Formula	Symmetry	Functional	Remark	Result
LuGaPb	Imma	MACE-MPA-0 (machine-learned potential)	-	unit-cell volume 303.1 Å³; number of formula units Z 4
SrPdCu	Pnma, #62	r2SCAN	-	unit-cell volume 254.0 Å³; number of atoms in the cell 12
LaAgMgCd4	P4/mmm	LDA	-	unit-cell volume 162.0 Å³; number of formula units Z 1
Ti6Sb2H	P-4m2, #115	r2SCAN	-	unit-cell volume (9 atoms) 144.4 Å³
VCuSn2	P4/mmm, #123	PBEsol	not the ground state; doubtful	unit-cell volume 69.14 Å³; number of formula units Z 1
MgOF	C2/m, #12	SevenNet-0 (machine-learned potential)	-	unit-cell volume 121.7 Å³; number of formula units Z 4
MgHg5S2Te4	P3m1, #156	PBEsol	-	unit-cell volume 374.6 Å³; number of atoms in the cell 12
fluorite-type PtSn2	Fm-3m, #225	WC	-	unit-cell volume 272.1 Å³; number of atoms in the cell 12
CsYCdSe3	Cmcm, #63	rev-vdW-DF2	-	unit-cell volume (24 atoms) 745.7 Å³
Nb3Si4C5Ge2	Cm, #8	PBEsol	-	unit-cell volume 344.4 Å³; number of atoms in the cell 28
Sc3IrPd2	Cmmm, #65	r2SCAN	-	unit-cell volume 418.3 Å³; number of formula units Z 4
PbVO3Cl	Pnma	B3LYP	-	unit-cell volume (24 atoms) 457.7 Å³
Mg2Zn2STe3	Pm, #6	PBEsol	-	unit-cell volume 223.5 Å³; number of formula units Z 1
TiTa2Ge6	C222, #21	r2SCAN	-	unit-cell volume (Z = 2) 286.2 Å³
CuGeP2	Ama2, #40	PBEsol	-	unit-cell volume 592.5 Å³; number of atoms in the cell 32
SnF4	I4/mmm	B3LYP	-	unit-cell volume (10 atoms) 144.6 Å³; volume per atom 14.46 Å³
KNO3	P31	PBE	-	unit-cell volume 234.1 Å³; number of atoms in the cell 15; volume per atom 15.61 Å³
RbSr2AsI2	Pmmn	r2SCAN	-	unit-cell volume (12 atoms) 478.6 Å³; volume per atom 39.88 Å³
GaInAl2N4	P4/mmm, #123	PET-MAD-S 1.6 (machine-learned potential)	-	unit-cell volume 78.26 Å³; number of formula units Z 1
CsRbCd2Br6	Fm-3m, #225	PBE+D3(BJ)	-	unit-cell volume 1349 Å³; number of formula units Z 4; volume per atom 33.72 Å³
Rh4Pt	R-3m, #166	PET-OMat-S (machine-learned potential)	-	unit-cell volume (hexagonal axes) 215.5 Å³; number of formula units Z 3
defect stannite CdIn2Te4	-	PET-OMAD-S+D3(BJ) (machine-learned potential)	-	unit-cell volume 453.1 Å³; number of formula units Z 2; volume per atom 32.36 Å³
TlScZrS4	C2/m, #12	r2SCAN+rVV10	-	unit-cell volume (Z = 4) 661.6 Å³
K2Sn(SH)6	R-3	r2SCAN+rVV10	-	unit-cell volume (hexagonal axes) 852.8 Å³; number of atoms in the cell 45; volume per atom 18.95 Å³
V2TiMoSi4	Pmm2, #25	PBEsol	-	unit-cell volume 109.3 Å³; number of formula units Z 1; volume per atom 13.67 Å³
polar corundum FeGaO3	-	r2SCAN	-	unit-cell volume (hexagonal axes, Z = 6) 295.5 Å³
Ag5Au2	C2/m	r2SCAN	-	unit-cell volume 243.2 Å³; number of formula units Z 2
Hf5NbPd4Al6	Amm2	r2SCAN	-	unit-cell volume (32 atoms) 575.8 Å³
RbCuZrS3	Cmcm	optB88-vdW	-	unit-cell volume 540.5 Å³; number of formula units Z 4
ordered SnSi1.5Ge1.5C	R3m, #160	PBEsol	-	unit-cell volume (hexagonal axes, 30 atoms) 569.6 Å³
KIO2F2	Pca21, #29	r2SCAN	-	unit-cell volume (Z = 4) 419.5 Å³
perovskite BaZrS3	-	CHGNet 0.3.0+D3(BJ) (machine-learned potential)	-	unit-cell volume (Z = 4) 492.4 Å³